Q: What does PBEsol give for orthorhombic Ba$_2$SrTi$_3$O$_9$ (Amm2)?
A: The unit cell volume (Z = 2) is 373.5 Å³.

Q: What does r2SCAN give for monoclinic CaMgAuIn (C2/m)?
A: The unit cell volume (Z = 4) is 380.5 Å³.

Q: What does PET-OMat-S (machine-learned potential) give for trigonal B$_3$As$_2$N (P3m1)?
A: The conventional cell volume is 68.41 Å³, the number of formula units Z is 1 and the volume per atom is 11.40 Å³.

Task: estimate the PBEsol result for orthorhombic WAl$_3$ (Pmm2).
Answer: unit-cell volume 60.59 Å³ and number of formula units Z 1

Q: What does r²SCAN+rVV10 give for cubic RbCdBO$_3$ (P2$_1$3)?
A: The unit cell volume (24 atoms) is 392.9 Å³.

Task: estimate the LDA result for trigonal ordered ZnS$_{0.5}$Se$_{0.5}$ (P3m1).
Answer: cell volume (4 atoms) 82.25 Å³

Task: estimate the SevenNet-l3i5 (machine-learned potential) result for orthorhombic Ag$_2$Au$_2$AsF (Fdd2).
Answer: unit cell volume 905.3 Å³, number of atoms in the cell 48 and volume per atom 18.86 Å³

Q: What does PBEsol give for monoclinic Ba$_2$ZnO$_2$I$_2$ (C2/m)?
A: The unit-cell volume (Z = 2) is 373.5 Å³.

Task: estimate the HSEsol result for tetragonal CaY$_2$ZnAl$_2$Hf$_2$O$_{12}$ (I$\bar{4}$2d).
Answer: unit-cell volume (Z = 8) 1912 Å³

Task: estimate the r2SCAN result for tetragonal HfSiO$_4$ (P$\bar{4}$2$_1$m).
Answer: cell volume (Z = 2) 119.9 Å³ and volume per atom 9.991 Å³

Task: estimate the r2SCAN result for triclinic Ba$_3$YWAs$_5$ (P$\bar{1}$).
Answer: volume of the conventional unit cell (Z = 2) 629.0 Å³

Q: What does r²SCAN+D3(BJ) give for tetragonal Al$_2$CO (I$\bar{4}$2d)?
A: The volume of the unit cell (Z = 4) is 177.9 Å³.

Task: estimate the PBEsol result for rhombohedral Sn$_5$SSe$_3$Te (R3m).
Answer: unit cell volume (hexagonal axes) 799.9 Å³, number of atoms in the cell 30 and volume per atom 26.66 Å³

Task: estimate the r2SCAN result for rhombohedral CuSc$_7$Zr$_4$N$_{12}$ (R$\bar{3}$m).
Answer: cell volume V (hexagonal axes, Z = 3) 859.7 Å³

Q: What does r2SCAN give for tetragonal Cs$_2$Ag$_2$SeTe (P4mm)?
A: The cell volume V is 200.2 Å³, the number of formula units Z is 1 and the volume per atom is 33.36 Å³.

Q: What does HISS give for orthorhombic TaPd (Pmma)?
A: The unit cell volume (4 atoms) is 63.96 Å³.

Task: estimate the MACE-MPA-0 (machine-learned potential) result for ErSi2 (P6/mmm).
Answer: cell volume (3 atoms) 56.40 Å³ and volume per atom 18.80 Å³

Q: What does PBEsol give for tetragonal Ga$_2$AlPAs$_2$ (I$\bar{4}$m2)?
A: The cell volume V is 262.4 Å³ and the number of atoms in the cell is 12.

Task: estimate the PET-MAD-S 1.6 (machine-learned potential) result for Au6SnSb (Pmm2).
Answer: volume of the conventional unit cell (8 atoms) 157.5 Å³

Task: estimate the r²SCAN+D4 result for dehydroxylated pyrophyllite (Al2Si4O11) (P-1).
Answer: unit cell volume 217.8 Å³ and number of atoms in the cell 17

Task: estimate the GFN1-xTB (tight binding) result for tetragonal InAs (P4/mmm).
Answer: unit cell volume (2 atoms) 44.53 Å³ and volume per atom 22.26 Å³

Q: What does r2SCAN give for monoclinic LaSc$_2$O$_4$ (C2/m)?
A: The cell volume V (Z = 4) is 358.7 Å³.

Task: estimate the LDA+U result for cubic Ba$_2$ZrTiO$_6$ (Fm$\bar{3}$m).
Answer: volume of the unit cell 531.3 Å³, number of formula units Z 4 and volume per atom 13.28 Å³

Task: estimate the PET-OMat-S (machine-learned potential) result for PdCu4Ni2 (P-1).
Answer: volume of the conventional unit cell 84.07 Å³ and number of formula units Z 1